Computed values

ilmenite-type manganese metagermanate (MnGeO3) (R-3)
functional: r²SCAN+U
bulk modulus at 300 K: 173 GPa
heat capacity at constant pressure at 300 K: 94.5 J/(mol K)
specific heat at 300 K: 0.538 J/(g K)